DFT results

## SrCu11 (I4_1/amd)
r2SCAN results
zz component of the Sr electric-field-gradient tensor in its principal axis system: 1.41 ×10²¹ V/m²
EFG asymmetry parameter η at the Sr site: 0.00
size of the Sr NMR quadrupolar coupling CQ: 10.4 MHz
highest-frequency Sr NQR line: 1.73 MHz